DFT results

BLYP predicts that Sr₃Cr₂O₈ (strontium chromium oxide) (R3̄m, #166) has a unit cell volume (hexagonal axes, Z = 3) of 576.8 Å³ and a volume per atom of 14.79 Å³.
PBE+D3(BJ) predicts that S₃Se₄TeZr₄ (Cm, #8) has a unit cell volume of 576.5 Å³, a number of atoms in the cell of 24 and a volume per atom of 24.02 Å³.
PET-OMat-S (machine-learned potential) gives CsAgSnCl6 (P312) a volume of the conventional unit cell of 322.5 Å³ and a number of atoms in the cell of 9.
HSE06 gives Ba₆N₂Se₃ (R3̄c, #167) a cell volume (hexagonal axes, 66 atoms) of 2018 Å³ and a volume per atom of 30.58 Å³.
GGA-PBEsol gives cubic lead(II) zirconate a unit-cell volume (5 atoms) of 72.29 Å³.
GGA-PBEsol gives CdO₂S₁₂Si₄Sr₄Zn (P4̄, #81) a volume of the unit cell (24 atoms) of 535.2 Å³ and a volume per atom of 22.30 Å³.
GGA-PBEsol gives HfSn3Se8 (P1) a cell volume V of 292.9 Å³ and a number of formula units Z of 1.
r2SCAN+U gives Li₃CoFe₃O₈ (lithium cobalt iron oxide) (P1, #1) a unit-cell volume of 178.2 Å³ and a number of formula units Z of 1.
r²SCAN predicts that KFe2S2 (I4/mmm) has a volume of the unit cell of 193.1 Å³ and a number of formula units Z of 2.
PET-MAD-S 1.6+D3(BJ) (machine-learned potential) predicts that titanium orthosilicate (I4₁/amd, #141) has a unit cell volume (Z = 4) of 230.5 Å³.
r²SCAN gives MgNiSb (magnesium nickel antimonide) (Pnma, #62) a cell volume of 219.8 Å³ and a number of formula units Z of 4.
r2SCAN+rVV10 predicts that Lu₂SnS₄ (lutetium tin sulfide) (Pnma, #62) has a cell volume of 678.7 Å³ and a number of formula units Z of 4.